First-principles data

Ti₂NiIr(100) (space group Fm3̄m, #225), terminated by a half-occupied layer of Ti over NiIr; DFT-r2SCAN; directionally averaged tensile surface stress: 2.5 N/m